Crystal	Space group	Case	Functional	Remark	Result	observed
Sc<sub>2</sub>CoGaSe	P4/nmm, #129	-	r2SCAN	-	orbital-resolved DOS at E<sub>F</sub> for Sc 3d (eV⁻¹ per Sc atom) 0.63; orbital-resolved DOS at E<sub>F</sub> for Co 3d (eV⁻¹ per Co atom) 0.45; orbital-resolved DOS at E<sub>F</sub> for Ga 4s (eV⁻¹ per Ga atom) 0.008; orbital-resolved DOS at E<sub>F</sub> for Ga 4p (eV⁻¹ per Ga atom) 0.29; orbital-resolved DOS at E<sub>F</sub> for Se 4p (eV⁻¹ per Se atom) 0.047	-
CuFeO<sub>2</sub>	R3c, #161	-	r2SCAN+U	-	net magnetization μ₀M with unconstrained spin directions 0.00 T; E<sub>FM</sub> − E<sub>min</sub> (minimum over collinear and non-collinear orders) 194 meV per magnetic atom	-
K<sub>2</sub>Na<sub>3</sub>SiP<sub>3</sub>	Pnma, #62	(001) surface plane, Na termination above P	r2SCAN+rVV10	-	surface energy σ 0.48 J/m²	-
Fe2VSe4	Cm	-	r2SCAN	-	net spin moment 0.00 Bohr magnetons per atom	-
Be<sub>2</sub>SiO<sub>4</sub>	I-42d, #122	-	the RPA on formation and cohesion (on r2SCAN's orbitals)	-	E<sub>f</sub> (RPA) -3.01 eV per atom; RPA cohesive energy 5.96 eV per atom	Be2SiO4 (phenacite, R-3): formation enthalpy -2149.3 kJ/mol, or -3.1823 eV/atom (298 K)
La<sub>2</sub>FeRhGe<sub>4</sub>	Amm2, #38	+1.5% biaxial strain in the (010) plane	TM	doubtful: the average over energy may be far from the value at the Fermi level itself, and can even change the other way	density of electronic states g(E) within roughly 0.2 eV on either side of the Fermi level 0.453 states/eV per atom	-
K2NiF4-type Sr<sub>2</sub>CoO<sub>4</sub>	-	-	r2SCAN	-	bulk modulus K 130 GPa	-
Ba<sub>3</sub>SrMg<sub>4</sub>F<sub>16</sub>	Cm, #8	at 300 K	r2SCAN	-	a-axis phonon thermal conductivity κ<sub>ph</sub> 1.1 W/(m K); κ<sub>L</sub> along b 1.4 W/(m K); lattice thermal conductivity along the c axis 1.3 W/(m K)	-
MgSb(AsF<sub>3</sub>)(BF<sub>4</sub>)<sub>2</sub>F<sub>3</sub>	R3, #146	-	rev-vdW-DF2	-	V/N 13.6 Å³ per atom	-
Tm6UO12	R-3	Tm on U's site	r2SCAN with HSE06 band edges	further charges may be stable; 4f levels left out	trap level E<sub>t</sub> − E<sub>v</sub> (2−/3−) 1.54 eV; trap depth E<sub>c</sub> − E<sub>t</sub> (2−/3−) 2.18 eV	-
LuCuO<sub>2</sub>	P6<sub>3</sub>/mmc, #194	(10-11) surface plane, half a layer of Lu termination above O, from the bulk band edges	r2SCAN	-	surface electron affinity 0.68 eV	-
Sr<sub>2</sub>IrO<sub>4</sub>	I4/mmm, #139	(101) surface plane, O termination above Sr	r2SCAN	-	work function Φ 3.83 eV	-